DFT results

According to revPBE, Co1 Fe1 Ni1 Pt1 (R3m) (remark: another spin order may be lower) has a total spin moment of 5.57 μB per formula unit. At the r²SCAN+U level, Sr2Ni(SeO3)2Cl2 (P21/c) shows a total magnetic moment per formula unit of 0.00 μB. According to r²SCAN, MgZn7Ge4O16 (P2/m) has a magnetic moment of 0.00 μB per formula unit. At the r²SCAN level, CoNi2 (Immm) shows a total magnetic moment of 3.3 μB per formula unit. According to HSE, Co4 Nb1 Ti5 (P4/mmm) (remark: doubtful) has a magnetic moment per formula unit of 3.44 μB. At the BEEF-vdW level, Ga4 Rh3 (P4/mmm) shows a magnetic moment of 0.00 μB/formula unit. At the r²SCAN+rVV10 level, Ga2GeAs2 (R3m) shows a net moment per formula unit of 0.00 μB. At the r²SCAN+rVV10 level, Cl1 H1 Pu1 (R-3m) shows a net magnetic moment of 0.00 μB per formula unit. According to r²SCAN+rVV10, Ag3 Ba2 Bi4 Mg1 (P-4m2) has a magnetic moment of 0.00 μB per formula unit. At the r²SCAN+U level, Cu2 O1 (C2/m) shows a net magnetisation of 0.00 μB per formula unit. At the HSE level, S4 Se2 Sn2 V1 (C2/m) (remark: another spin order may be lower) shows a magnetic moment per formula unit of 1.04 μB. According to r²SCAN, Ba4Sr2Ta2O11 (Cm) has a magnetic moment of 0.00 μB per formula unit. According to r²SCAN, Ba1 Nb1 Rb1 S4 (Pnma) has a magnetic moment of 0.00 μB/formula unit. At the optB88-vdW level, Cu2 In1 O4 (I4$_{1}$/a) shows a total magnetic moment per formula unit of 0.08 μB. At the GGA-PBE level, T′-Nd2CuO4 (I4/mmm) (remark: 4f moments left out) shows a total magnetic moment of 0.00 μB per formula unit. At the r²SCAN level, K2CoMnF8 (P21/c) shows a net moment of 0.00 μB/formula unit. According to r²SCAN+rVV10, Sc2O2(SO4) (C2/c) has a total spin moment per formula unit of 0.00 μB. According to BLYP, tetragonal rutile VO$_{2}$ has a magnetic moment of 1.00 μB per formula unit. According to r²SCAN, N1 Si3 Ta5 (P6$_{3}$/mcm) has a magnetic moment of 0.00 μB/formula unit. According to PBE+U, Cs2 Mn4 O7 Zn2 (P4$_{2}$/mnm) has a total spin moment of 0.00 μB per formula unit. According to HSE, As1 Li3 (P6$_{3}$/mmc) has a magnetic moment of 0.00 μB/formula unit. According to r²SCAN, Ce1 Li1 O1 Sb1 (P4/nmm) has a total magnetic moment per formula unit of 0.00 μ_B. According to r²SCAN, Nb1 O2 (P2$_{1}$/c) has a total magnetic moment of 0.00 μB per formula unit. At the r²SCAN level, InGa7O12 (P-1) shows a net moment of 0.00 μB/formula unit. According to r²SCAN, Ag1 Ca2 Sr1 (Pnma) has a net magnetic moment of 0.47 μB/formula unit. At the r²SCAN+U level, Mn1 O6 V2 (C2/c) shows a magnetic moment of 5.00 μB/formula unit. According to r²SCAN+U, Ca2 Cr1 O7 V1 (Cm) has a magnetic moment per formula unit of 1.00 μB. According to r²SCAN+U, Cu3 K1 Ni3 O28 P8 Sc1 (P2) (remark: the magnetic order is undecided) has a net magnetic moment of 3.00 μB per formula unit. According to SCAN, Co1 Fe2 Pt1 (Pmmm) (remark: another spin order may be lower) has a net magnetic moment of 8.01 μB/formula unit. At the r²SCAN+rVV10 level, inverse perovskite Ba$_{3}$GeO (Pnma) shows a net magnetisation of 0.00 μB per formula unit. According to r²SCAN+D4, HAsOBr2 (P-1) has a total magnetic moment per formula unit of 0.00 μB. At the GGA-PBEsol level, Mn1 Pd8 (I4/mmm) shows a total magnetic moment per formula unit of 5.15 μ_B.